Simulation summary

## Pb2(BF4)F3 [Fdd2, #43]
DFT-PBE results
unit cell volume (80 atoms): 1514 Å³

## Li2EuGeS4 [I-42m, #121]
optB88-vdW results
conventional cell volume (16 atoms): 327.4 Å³

## YAu8Ga2 [C2/m, #12]
DFT-r2SCAN results
volume of the unit cell (22 atoms): 407.7 Å³
volume per atom: 18.53 Å³

## RbAg3Te2 [C2/m, #12]
DFT-r2SCAN results
cell volume V: 697.0 Å³
number of atoms in the cell: 24

## NbO2 [Fm-3m, #225]
DFT (LDA) results
conventional cell volume (Z = 4): 121.6 Å³
volume per atom: 10.13 Å³

## ZnCdInPN4 [Pc, #7]
DFT-PBEsol results
unit cell volume: 197.0 Å³
number of atoms in the cell: 16

## Li2WOF5 [Cm]
DFT-HSE06 results
conventional cell volume: 193.8 Å³
number of formula units Z: 2

## EuNi2Bi2 [P4/nmm, #129]
PBE+U results
volume of the conventional unit cell: 228.4 Å³
number of atoms in the cell: 10
volume per atom: 22.84 Å³

## LiV2O3 [C2/m, #12]
r2SCAN+U results
volume of the unit cell: 109.4 Å³
number of formula units Z: 2

## Sc4Se3SCl4 [Fmm2, #42]
rVV10 results
unit-cell volume: 1179 Å³
number of atoms in the cell: 48
volume per atom: 24.57 Å³

## Ga3AsSb2 [P3m1, #156]
DFT-r2SCAN results
unit cell volume: 161.0 Å³
number of formula units Z: 1

## Am(SO4)(OH) [P21/c]
DFT-r2SCAN results
cell volume (32 atoms): 368.0 Å³

## NaAg2LaP2 [P-3m1, #164]
vdW-DF2 results
unit-cell volume: 140.3 Å³
number of formula units Z: 1
volume per atom: 23.39 Å³

## TlCrTe2 [R-3m, #166]
r2SCAN+rVV10 results
unit cell volume (hexagonal axes, Z = 3): 337.2 Å³
volume per atom: 28.10 Å³

## BaHgGe [P63/mmc, #194]
DFT-PBEsol results
volume of the unit cell: 177.5 Å³
number of formula units Z: 2
volume per atom: 29.58 Å³

## Ag2CdHg3Al2S8 [C2, #5]
DFT-r2SCAN results
volume of the conventional unit cell: 757.6 Å³
number of atoms in the cell: 32
volume per atom: 23.67 Å³

## Fe2O3 [R-3c, #167]
DFT-PBEsol results
cell volume (hexagonal axes): 253.9 Å³
number of atoms in the cell: 30

## WTiV2C4 [Pmm2]
SevenNet-0 (machine-learned potential) results
unit cell volume: 78.77 Å³
number of formula units Z: 1
volume per atom: 9.846 Å³

## Ge2HfSnO6 [P4/mmm, #123]
DFT-PBEsol results
unit cell volume (10 atoms): 131.2 Å³

## Si15C17 [I-43m, #217]
DFT-r2SCAN results
unit cell volume: 641.9 Å³
number of atoms in the cell: 64

## Nb3Mo2 [Fmmm]
PET-OMAD-S (machine-learned potential) results
unit cell volume (20 atoms): 330.9 Å³
volume per atom: 16.55 Å³

## S [P21]
rev-vdW-DF2 results
volume of the conventional unit cell (16 atoms): 439.0 Å³

## EuClF [P4/nmm]
r2SCAN+rVV10 results
cell volume V: 114.0 Å³
number of atoms in the cell: 6

## rock-salt LiBr [Fm-3m]
PET-OMAD-S (machine-learned potential) results
unit cell volume (Z = 4): 158.4 Å³
volume per atom: 19.80 Å³